Calculations on Rh2Te (space group Pnma, #62) with r2SCAN yield a permittivity at 633 nm (ε1) of 7.4 and a permittivity at 633 nm (ε2) of 21. With r2SCAN, we obtain for B2 RhGa (space group Pm-3m) a permittivity at 633 nm (ε1) of 5.4 and a permittivity at 633 nm (ε2) of 13.